Computed values

Sr3GeTe4 (Pmn21) by r2SCAN+rVV10 → RMS atomic displacement (Te, a axis, 298 K) 0.121 Å, rms displacement of Te along the b axis at 298 K 0.120 Å, √⟨u_c²⟩ of Te at 298 K 0.120 Å
parakeldyshite (Na2ZrSi2O7) by r²SCAN → RMS atomic displacement (Na, a axis, 298 K) 0.138 Å, rms displacement of Na along the b axis at 298 K 0.140 Å, √⟨u_c²⟩ of Na at 298 K 0.131 Å, RMS atomic displacement (Zr, a axis, 298 K) 0.064 Å, rms displacement of Zr along the b axis at 298 K 0.067 Å, √⟨u_c²⟩ of Zr at 298 K 0.068 Å
Li2MnSnS4 (Pna21) by r²SCAN → RMS atomic displacement (Li, a axis, 298 K) 0.149 Å, rms displacement of Li along the b axis at 298 K 0.147 Å, √⟨u_c²⟩ of Li at 298 K 0.151 Å, RMS atomic displacement (Mn, a axis, 298 K) 0.119 Å, rms displacement of Mn along the b axis at 298 K 0.124 Å, √⟨u_c²⟩ of Mn at 298 K 0.125 Å
cerium oxychloride (CeOCl) (P4/nmm) by r2SCAN+U → √⟨u_c²⟩ of Ce at 298 K 0.079 Å, Ce RMS displacement ⊥ c at 298 K 0.072 Å, √⟨u_c²⟩ of O at 298 K 0.094 Å, O RMS displacement ⊥ c at 298 K 0.078 Å, √⟨u_c²⟩ of Cl at 298 K 0.099 Å, Cl RMS displacement ⊥ c at 298 K 0.113 Å
sodium disulfate (Na2S2O7) (P-1) by r²SCAN → RMS atomic displacement (O, a axis, 298 K) 0.137 Å, rms displacement of O along the b axis at 298 K 0.137 Å, √⟨u_c²⟩ of O at 298 K 0.137 Å
NaLiSiF6 (P312) by r²SCAN → √⟨u_c²⟩ of Na at 298 K 0.110 Å, Na RMS displacement ⊥ c at 298 K 0.124 Å, √⟨u_c²⟩ of Li at 298 K 0.154 Å, Li RMS displacement ⊥ c at 298 K 0.115 Å, √⟨u_c²⟩ of Si at 298 K 0.102 Å, Si RMS displacement ⊥ c at 298 K 0.090 Å
Ca6S5 (C2/m) by r2SCAN+rVV10 → RMS atomic displacement (Ca, a axis, 298 K) 0.094 Å, rms displacement of Ca along the b axis at 298 K 0.093 Å, √⟨u_c²⟩ of Ca at 298 K 0.094 Å, RMS atomic displacement (S, a axis, 298 K) 0.089 Å, rms displacement of S along the b axis at 298 K 0.089 Å, √⟨u_c²⟩ of S at 298 K 0.089 Å
Pb(OH)Br (Pnma) by r²SCAN → RMS atomic displacement (H, a axis, 298 K) 0.215 Å, rms displacement of H along the b axis at 298 K 0.264 Å, √⟨u_c²⟩ of H at 298 K 0.181 Å, RMS atomic displacement (Br, a axis, 298 K) 0.143 Å, rms displacement of Br along the b axis at 298 K 0.149 Å, √⟨u_c²⟩ of Br at 298 K 0.151 Å
Na2Tl2B10O17 (C2/c) by r²SCAN → RMS atomic displacement (B, a axis, 298 K) 0.122 Å, rms displacement of B along the b axis at 298 K 0.091 Å, √⟨u_c²⟩ of B at 298 K 0.094 Å, RMS atomic displacement (O, a axis, 298 K) 0.147 Å, rms displacement of O along the b axis at 298 K 0.108 Å, √⟨u_c²⟩ of O at 298 K 0.112 Å
Ba4GaSbO8 (Cmmm) by r²SCAN → RMS atomic displacement (Sb, a axis, 298 K) 0.059 Å, rms displacement of Sb along the b axis at 298 K 0.061 Å, √⟨u_c²⟩ of Sb at 298 K 0.059 Å, RMS atomic displacement (O, a axis, 298 K) 0.092 Å, rms displacement of O along the b axis at 298 K 0.087 Å, √⟨u_c²⟩ of O at 298 K 0.091 Å
Nd2SnS5 (Pbam) by r²SCAN → RMS atomic displacement (Nd, a axis, 298 K) 0.107 Å, rms displacement of Nd along the b axis at 298 K 0.090 Å, √⟨u_c²⟩ of Nd at 298 K 0.070 Å, RMS atomic displacement (Sn, a axis, 298 K) 0.097 Å, rms displacement of Sn along the b axis at 298 K 0.086 Å, √⟨u_c²⟩ of Sn at 298 K 0.076 Å
Hf2TiNi2Pd2As4 (Pm) by r²SCAN → RMS atomic displacement (Ni, a axis, 298 K) 0.082 Å, rms displacement of Ni along the b axis at 298 K 0.076 Å, √⟨u_c²⟩ of Ni at 298 K 0.073 Å, RMS atomic displacement (Pd, a axis, 298 K) 0.079 Å, rms displacement of Pd along the b axis at 298 K 0.081 Å, √⟨u_c²⟩ of Pd at 298 K 0.079 Å